Calculated properties

Within r²SCAN, Pt6Ag2B [Fm-3m] is found to have a ρ of 17.23 g/cm^3, a cohesion energy of 5.24 eV/atom and a total DOS at the Fermi energy of 0.79 per eV per atom. Within r²SCAN, Na3Pt2AuPb3 [P-62m] (no spin) is found to have a ρ of 10.08 g/cm^3, a cohesion energy of 3.22 eV/atom and a total DOS at the Fermi energy of 0.45 per eV per atom. trigonal Ti₆Hg₂B [P3̄m1, trigonal] was studied in r²SCAN, where its ρ equals 7.70 g/cm^3, its ΔE vs. competing phases equals 102 meV/atom, its cohesion energy equals 4.11 eV/atom and its total DOS at the Fermi energy equals 0.61 per eV per atom. Within r²SCAN, monoclinic Cs₂K₄Fe₂O₅ [C2/m, monoclinic] is found to have a ρ of 3.72 g/cm^3, a ΔE vs. competing phases of -9 meV/atom and a cohesion energy of 3.64 eV/atom. Within r²SCAN, triclinic Ca₂FeTiO₆ [P1̄, triclinic] is found to have a ρ of 4.25 g/cm^3, a ΔE vs. competing phases of 32 meV/atom and a cohesion energy of 5.88 eV/atom. Within r2SCAN+U, brownmillerite-type Ca₂Co₂O₅ [Pnma, orthorhombic] is found to have a ρ of 4.30 g/cm^3, a ΔE vs. competing phases of 72 meV/atom and a total DOS at the Fermi energy of 0.09 per eV per atom. Within r2SCAN+U, Bi2WO6 [Fmm2] is found to have a ρ of 9.22 g/cm^3 and a ΔE vs. competing phases of 11 meV/atom. When Bi2WO6 (Pca21) is measured, the density is 9.5 g/cm³. Within r²SCAN, monoclinic ZnNi₃CoO₄(PO₄) [Cm, monoclinic] is found to have a ρ of 5.57 g/cm^3, a ΔE vs. competing phases of 108 meV/atom and a cohesion energy of 4.81 eV/atom. Ba3Sc2O5Cl2 [I4/mmm] was studied in r2SCAN+rVV10, where its ρ equals 5.03 g/cm^3, its ΔE vs. competing phases equals -21 meV/atom and its cohesion energy equals 6.12 eV/atom. K2PaF7 [C2/c] was studied in r²SCAN, where its ρ equals 4.81 g/cm^3, its ΔE vs. competing phases equals -35 meV/atom and its cohesion energy equals 5.19 eV/atom. Within r2SCAN+rVV10, orthorhombic Fr₂CdSnPo₄ [Fddd, orthorhombic] is found to have a ρ of 7.02 g/cm^3 and a ΔE vs. competing phases of 0 meV/atom. Within r2SCAN+rVV10, tetragonal LiThSnSb [P4/nmm, tetragonal] is found to have a ρ of 7.80 g/cm^3, a ΔE vs. competing phases of -27 meV/atom, a cohesion energy of 4.35 eV/atom and a total DOS at the Fermi energy of 0.15 per eV per atom. Within vdW-DF-cx, BiAsP2Se6 [P1] is found to have a ρ of 5.51 g/cm^3. orthorhombic Bi₂MoO₅Br₂ [Amm2, orthorhombic] was studied in r2SCAN+rVV10, where its ρ equals 6.31 g/cm^3, its ΔE vs. competing phases equals 100 meV/atom and its cohesion energy equals 4.32 eV/atom. Within PBEsol, B2 MgAg [Pm-3m] (+2.4% biaxial strain in the (110) plane) is found to have a ρ of 6.008 g/cm^3, a nearest-neighbor distance averaged over all atoms of 2.836 Å, a minimum first-shell coordination distance d_min of Mg of 2.836 Å, a distance from magnesium to the furthest atom in its first coordination sphere of 2.912 Å and an out-of-plane strain ε_⊥ for the (110) orientation of -1.654 %. Experimentally, unstrained MgAg (beta', Pm-3m) has a density of 6.013 g/cm³ (single crystal, 350 K). Within r²SCAN, tetragonal BaIr₂Zn₂B [P4/mmm, tetragonal] is found to have a ρ of 10.41 g/cm^3, a cohesion energy of 4.69 eV/atom and a total DOS at the Fermi energy of 0.33 per eV per atom.